Simulation summary

formula & symmetry & theory & result \\
\hline
Mg3Zn2O5 & R-3m & HSE06 hybrid DFT & unit cell volume (hexagonal axes, 30 atoms) 284.1 Å³; volume per atom 9.469 Å³ \\
Ag2ZnGa2S5 & Cm & DFT (PBEsol) & volume of the unit cell (Z = 2) 416.0 Å³; volume per atom 20.80 Å³ \\
InGa2P2As & Cm & PET-MAD-S 1.6 (machine-learned potential) & unit-cell volume 273.6 Å³; number of atoms in the cell 12 \\
Sr4Au2O & I4/mmm & DFT (PBEsol) & cell volume 388.6 Å³; number of formula units Z 2 \\